DFT results

DFT-r2SCAN gives monoclinic Al2ZnZr2 [C2/m] a ⟨q_Bader⟩(Zr) of 1.21 e, a ⟨q_Bader⟩(Zn) of -1.81 e and a ⟨q_Bader⟩(Al) of -0.31 e.

DFT-r2SCAN gives orthorhombic Pt4RhFe3 [Pmma] a ⟨q_Bader⟩(Fe) of 0.82 e, a ⟨q_Bader⟩(Rh) of -0.01 e and a ⟨q_Bader⟩(Pt) of -0.61 e.

r2SCAN+U predicts that trigonal PuSrNaCl6 [P-31c] has a ⟨q_Bader⟩(Na) of 0.89 e, a ⟨q_Bader⟩(Sr) of 1.66 e, a ⟨q_Bader⟩(Pu) of 2.08 e and a ⟨q_Bader⟩(Cl) of -0.77 e.

DFT-r2SCAN gives tetragonal YbN2H4 [I41/amd] a ⟨q_Bader⟩(Yb) of 1.65 e, a ⟨q_Bader⟩(N) of -1.41 e and a ⟨q_Bader⟩(H) of 0.29 e.

r2SCAN+rVV10 gives monoclinic C4H12CuN2O6 [C2/c] a ⟨q_Bader⟩(N) of -1.18 e, a ⟨q_Bader⟩(H) of 0.35 e, a ⟨q_Bader⟩(Cu) of 1.18 e, a ⟨q_Bader⟩(C) of 1.11 e and a ⟨q_Bader⟩(O) of -1.24 e.

r2SCAN+rVV10 gives orthorhombic UAuRbSeS2 [Cmcm] a ⟨q_Bader⟩(Rb) of 0.82 e, a ⟨q_Bader⟩(Au) of -0.08 e, a ⟨q_Bader⟩(U) of 2.04 e, a ⟨q_Bader⟩(Se) of -0.84 e and a ⟨q_Bader⟩(S) of -0.97 e.

r2SCAN+U+rVV10 predicts that Rb3Cu2VCl9 [P-3m1] has a ⟨q_Bader⟩(Rb) of 0.87 e, a ⟨q_Bader⟩(Cu) of 0.90 e, a ⟨q_Bader⟩(V) of 1.76 e and a ⟨q_Bader⟩(Cl) of -0.69 e.

r2SCAN+rVV10 predicts that SrCdBiI [R-3m] has a ⟨q_Bader⟩(Sr) of 1.48 e, a ⟨q_Bader⟩(Cd) of 0.31 e, a ⟨q_Bader⟩(Bi) of -1.01 e and a ⟨q_Bader⟩(I) of -0.78 e.

DFT-r2SCAN predicts that rhombohedral Bi3Fe2 [R-3c] has a ⟨q_Bader⟩(Fe) of 0.22 e and a ⟨q_Bader⟩(Bi) of -0.15 e.

r2SCAN+rVV10 predicts that C14H18CuN4O14 [P-1] has a ⟨q_Bader⟩(N) of -0.22 e, a ⟨q_Bader⟩(H) of 0.35 e, a ⟨q_Bader⟩(Cu) of 1.23 e, a ⟨q_Bader⟩(C) of 0.47 e and a ⟨q_Bader⟩(O) of -0.94 e.

r2SCAN+rVV10 gives C16H16FN3O4 [P-1] a ⟨q_Bader⟩(C) of 0.40 e, a ⟨q_Bader⟩(H) of 0.18 e, a ⟨q_Bader⟩(O) of -1.18 e, a ⟨q_Bader⟩(N) of -1.30 e and a ⟨q_Bader⟩(F) of -0.69 e.

r2SCAN+U predicts that rhombohedral PuIn2KI6 [R3] has a ⟨q_Bader⟩(K) of 0.84 e, a ⟨q_Bader⟩(In) of 0.67 e, a ⟨q_Bader⟩(Pu) of 1.80 e and a ⟨q_Bader⟩(I) of -0.66 e.